Task: estimate the rVV10 result for ISbSe [C2/m].
Answer: volume of the conventional unit cell (Z = 4) 403.4 Å³

Q: What does DFT (r2SCAN) give for CoRhTaZn [I4̄m2]?
A: The unit cell volume is 108.7 Å³ and the number of formula units Z is 2.

Task: estimate the DFT (r2SCAN) result for GeO₈Sn₃ [Pmmm].
Answer: cell volume (12 atoms) 137.7 Å³

Task: estimate the DFT (r2SCAN) result for ZrTi3Au4 [P4mm].
Answer: cell volume V 141.1 Å³ and number of atoms in the cell 8

Q: What does PET-OMAD-S (machine-learned potential) give for BaBi₄CaHg₂ [Imma]?
A: The unit cell volume is 945.5 Å³, the number of formula units Z is 4 and the volume per atom is 29.55 Å³.

Q: What does HISS give for NiCuIn2 [P-6m2]?
A: The cell volume (Z = 1) is 67.85 Å³.

Task: estimate the MACE-MPA-0 (machine-learned potential) result for Sb2RuFeO6 [Pmm2].
Answer: volume of the conventional unit cell (Z = 1) 139.0 Å³

Q: What does DFT (r2SCAN) give for InBN2 [P-4m2]?
A: The conventional cell volume (4 atoms) is 40.11 Å³.

Q: What does DFT (r2SCAN) give for Ga₂Gd [P6/mmm]?
A: The unit cell volume is 63.87 Å³ and the number of formula units Z is 1.

Q: What does PBE+U give for EuGd₄GeSi₂ [I4/mcm]?
A: The conventional cell volume is 833.9 Å³ and the number of formula units Z is 4.

Q: What does DFT (r2SCAN) give for CaGe₂Ir₄Mg₂ [I4/mmm]?
A: The unit cell volume is 300.6 Å³, the number of atoms in the cell is 18 and the volume per atom is 16.70 Å³.

Q: What does r2SCAN+rVV10 give for CN₂TaTi₂ [Imm2]?
A: The volume of the unit cell is 120.6 Å³, the number of atoms in the cell is 12 and the volume per atom is 10.05 Å³.

Task: estimate the DFT-PBE result for O₈Si₃Sn [Fmm2].
Answer: cell volume 973.8 Å³ and number of formula units Z 4

Q: What does r2SCAN+rVV10 give for Ag₂O₆SbTa [Pbca]?
A: The cell volume V (Z = 8) is 1017 Å³.

Task: estimate the PET-OMat-S (machine-learned potential) result for Ag₅Cl₂N [R3̄m].
Answer: unit cell volume (hexagonal axes, Z = 3) 482.8 Å³

Q: What does hybrid DFT (HSE06) give for Ni4AgSe8 [F-43m]?
A: The unit cell volume (Z = 4) is 1049 Å³ and the volume per atom is 20.18 Å³.

Q: What does DFT (r2SCAN) give for Sr4Cu2Ti2O11 [I4/mmm]?
A: The conventional cell volume (38 atoms) is 460.2 Å³ and the volume per atom is 12.11 Å³.

Task: estimate the PBE0 result for Cd₂O₇P₂ [C2/m].
Answer: cell volume 276.3 Å³, number of formula units Z 2 and volume per atom 12.56 Å³

Task: estimate the SCAN result for Cu3MoAsSe3 [Pma2].
Answer: unit-cell volume (Z = 4) 684.8 Å³

Q: What does DFT (r2SCAN) give for AgPSe₂ [C2/m]?
A: The volume of the unit cell is 377.4 Å³ and the number of formula units Z is 4.

Q: What does DFT (r2SCAN) give for Ag3CdGa2 [P-62m]?
A: The conventional cell volume (6 atoms) is 105.7 Å³.

Q: What does r2SCAN+rVV10 give for Ca3SbBr6 [P-3m1]?
A: The volume of the unit cell is 652.8 Å³ and the number of atoms in the cell is 20.

Task: estimate the MACE-MPA-0 (machine-learned potential) result for AgCo₂Pd₂Si₅ [P4mm] (remark: doubtful: it relaxed to a cell whose proportions differ from the given one's by over 8%).
Answer: unit-cell volume (Z = 1) 131.9 Å³ and volume per atom 13.19 Å³

Task: estimate the DFT (r2SCAN) result for CoIr6Al [P4/mmm].
Answer: unit cell volume 110.4 Å³, number of formula units Z 1 and volume per atom 13.80 Å³

Task: estimate the DFT-PBEsol result for SnSi2 [Imma].
Answer: unit cell volume (Z = 4) 293.1 Å³

Task: estimate the PET-OMAD-S (machine-learned potential) result for AlGaSe₃SrTe [Aem2].
Answer: unit-cell volume 769.9 Å³ and number of atoms in the cell 28

Task: estimate the r2SCAN+D3(BJ) result for Al₂BrClTe₂ [Cm].
Answer: unit-cell volume 385.9 Å³ and number of formula units Z 2

Task: estimate the hybrid DFT (HSE06) result for Cu₃HgZn [C2/c].
Answer: cell volume V (Z = 4) 285.7 Å³

Task: estimate the r2SCAN+rVV10 result for AsBiSe₃ [P2₁/m].
Answer: cell volume V (Z = 2) 267.1 Å³ and volume per atom 26.71 Å³

Task: estimate the DFT-PBEsol result for AuScSn₄ [R3m].
Answer: volume of the unit cell (hexagonal axes, Z = 6) 1026 Å³ and volume per atom 28.51 Å³

Q: What does DFT-PBE give for BLaPt₂ [P6₂22]?
A: The volume of the unit cell (Z = 3) is 214.9 Å³.

Q: What does HSEsol give for BiCu₈Ge₄Mg₄Te₁₅ [Cm]?
A: The volume of the conventional unit cell is 1779 Å³ and the number of formula units Z is 2.